DFT results

formula; symmetry; functional; remark; result
Bi2SeO6; Ccce; PBEsol; -; "unit-cell volume 496.7 Å³; number of formula units Z 4"
TiNb3CN3; P3m1; r2SCAN; -; unit-cell volume (8 atoms) 85.92 Å³
TaW6Al; R-3m; LDA; -; unit-cell volume (hexagonal axes, 24 atoms) 371.7 Å³
La2Zn6Ge3; P-62m; PET-OMat-S (machine-learned potential); -; "unit-cell volume 216.9 Å³; number of formula units Z 1"
CuTiO3; P-1; r2SCAN; -; "unit-cell volume 105.2 Å³; number of atoms in the cell 10"
CaSbAsO6; P312; OFR2; -; "unit-cell volume (9 atoms) 112.3 Å³; volume per atom 12.48 Å³"
CaInFeF6; P312; PBEsol; doubtful; "unit-cell volume 154.2 Å³; number of formula units Z 1"
Ni4InSn2Sb; I4/mmm; r2SCAN; -; unit-cell volume (16 atoms) 283.5 Å³
m-disilver dimolybdate; -; r2SCAN; -; "unit-cell volume 592.7 Å³; number of formula units Z 4"
As; Pm-3m; optB88-vdW; -; "unit-cell volume 20.71 Å³; number of atoms in the cell 1"
orthorhombic palladium monogermanide; -; PBEsol; -; "unit-cell volume 126.7 Å³; number of formula units Z 4"
K2LiP; Cmcm; PET-OMat-S (machine-learned potential); -; unit-cell volume (16 atoms) 464.6 Å³